Task: estimate the r2SCAN+DMFT at 600 K with a fixed double counting, paramagnetic result for LaCo3Ga2 (P6/mmm) (double counting: fixed, bands: r2scan, kelvin: 600).
Answer: paramagnet's gap by DMFT 0.0 eV, paramagnet's largest lasting local moment along one axis by DMFT 0.31 μB and largest instantaneous local moment along one axis by DMFT 1.45 μB

Q: What does r2SCAN+DMFT at 600 K with a fixed double counting, paramagnetic give for Pd13Se2 (P-1)?
A: The paramagnet's gap by DMFT is 0.0 eV, the mass enhancement by DMFT is 1.10, the electronic heat capacity coefficient γ by DMFT, per formula unit is 25.6 mJ/(mol K²), the largest instantaneous local moment along one axis by DMFT is 0.69 μB and the paramagnet's largest lasting local moment along one axis by DMFT is 0.07 μB.

Task: estimate the PBEsol+DMFT at 600 K with J = 1 eV and a fixed double counting, paramagnetic result for Heusler Fe2TiGa (j: 1.0, double counting: fixed, bands: pbesol, kelvin: 600).
Answer: paramagnet's gap by DMFT 0.0 eV, mass enhancement by DMFT 1.88, electronic heat capacity coefficient γ by DMFT, per formula unit 25.8 mJ/(mol K²), paramagnet's largest lasting local moment along one axis by DMFT 0.74 μB and largest instantaneous local moment along one axis by DMFT 1.97 μB

Task: estimate the PBEsol+DMFT at 600 K with a fixed double counting, paramagnetic result for TiCoSi (Pnma) (double counting: fixed, bands: pbesol, kelvin: 600).
Answer: paramagnet's gap by DMFT 0.0 eV, mass enhancement by DMFT 1.30, electronic heat capacity coefficient γ by DMFT, per formula unit 8.6 mJ/(mol K²), paramagnet's largest lasting local moment along one axis by DMFT 0.20 μB and largest instantaneous local moment along one axis by DMFT 1.62 μB

Task: estimate the r2SCAN+DMFT at 600 K with a fixed double counting, paramagnetic result for TiMn2 (R-3m) (double counting: fixed, bands: r2scan, kelvin: 600).
Answer: paramagnet's gap by DMFT 0.0 eV, lasting local moment by DMFT 0.67 μB and instantaneous local moment by DMFT 2.12 μB

Q: What does r2SCAN+DMFT at 600 K with a fixed double counting, paramagnetic give for MoFe (R-3m) (double counting: fixed, bands: r2scan, kelvin: 600)?
A: The paramagnet's gap by DMFT is 0.0 eV, the paramagnet's largest lasting local moment along one axis by DMFT is 0.84 μB and the largest instantaneous local moment along one axis by DMFT is 2.01 μB.

Q: What does PBEsol+DMFT at 600 K with a fixed double counting, paramagnetic give for Hf3Fe2Si3 (Cmcm) (double counting: fixed, bands: pbesol, kelvin: 600)?
A: The paramagnet's gap by DMFT is 0.0 eV, the mass enhancement by DMFT is 1.24, the electronic heat capacity coefficient γ by DMFT, per formula unit is 18.6 mJ/(mol K²), the paramagnet's largest lasting local moment along one axis by DMFT is 0.31 μB and the largest instantaneous local moment along one axis by DMFT is 1.73 μB.

Q: What does PBEsol+DMFT at 600 K with a fixed double counting, paramagnetic give for Mn2TaSi (Fm-3m) (double counting: fixed, bands: pbesol, kelvin: 600)?
A: The paramagnet's gap by DMFT is 0.0 eV, the mass enhancement by DMFT is 1.50, the electronic heat capacity coefficient γ by DMFT, per formula unit is 14.6 mJ/(mol K²), the paramagnet's largest lasting local moment along one axis by DMFT is 0.40 μB and the largest instantaneous local moment along one axis by DMFT is 1.86 μB.

Task: estimate the r2SCAN+DMFT at 600 K with a fixed double counting, paramagnetic result for TiVP (Pnma).
Answer: paramagnet's gap by DMFT 0.0 eV, mass enhancement by DMFT 1.20, electronic heat capacity coefficient γ by DMFT, per formula unit 3.3 mJ/(mol K²), largest instantaneous local moment along one axis by DMFT 1.77 μB and paramagnet's largest lasting local moment along one axis by DMFT 0.10 μB

In the lab, MnNi3 (Pm-3m) shows a band gap of 0 eV (ordered fcc, metallic, no gap).
Q: What does PBEsol+DMFT at 600 K with a fixed double counting, paramagnetic give for L12 MnNi3 (Pm-3m)?
A: The paramagnet's gap by DMFT is 0.0 eV, the largest instantaneous local moment along one axis by DMFT is 3.61 μB and the paramagnet's largest lasting local moment along one axis by DMFT is 3.42 μB.

Task: estimate the r2SCAN+DMFT at 600 K, paramagnetic result for Re2TcO7 (I-4m2) (double counting: following, bands: r2scan, kelvin: 600).
Answer: paramagnet's gap by DMFT 0.0 eV, lasting local moment by DMFT 2.55 μB and instantaneous local moment by DMFT 2.8 μB

Task: estimate the r2SCAN+DMFT at 600 K with a fixed double counting, paramagnetic result for WReCo2B2 (Pmn2_1) (double counting: fixed, bands: r2scan, kelvin: 600).
Answer: paramagnet's gap by DMFT 0.0 eV, mass enhancement by DMFT 1.17, electronic heat capacity coefficient γ by DMFT, per formula unit 7.0 mJ/(mol K²), paramagnet's largest lasting local moment along one axis by DMFT 0.08 μB and largest instantaneous local moment along one axis by DMFT 1.39 μB